Calculated properties

| compound | symmetry | theory | ρλ along the worst axis [×10⁻¹⁶ Ω m²] |
|---|---|---|---|
| CaAlC | R-3m | r²SCAN+rVV10 | 158 |